When AgCuVO4 [Pnma, orthorhombic] is calculated with r²SCAN, the bulk modulus is 97 GPa.
We ran r2SCAN+U on Ca2YCuOs4O14 [C2, monoclinic] and found that its bulk modulus is 183 GPa.
We ran PET-MAD-S 1.6 (machine-learned potential) on Nb3Mo5 [P4mm, tetragonal] and found that its bulk modulus is 156 GPa.
When BaS2F10 [C2/c, monoclinic] is calculated with r2SCAN+rVV10, the bulk modulus is 19 GPa.